Calculated properties

## HgRhHf4 (P4/mmm, no. 123)
DFT-PBEsol results
magnetic moment: 0.00 μB per formula unit

## RhTi2 (I4/mmm, no. 139)
DFT-r2SCAN results
magnetic moment: 0.00 μB per formula unit

## CuVO7Se2 (P21/c, no. 14)
r2SCAN+rVV10 results
magnetic moment: 0.00 μB per formula unit

## Zn2SeS (P-4m2, no. 115)
DFT-PBEsol results
magnetic moment: 0.00 μB per formula unit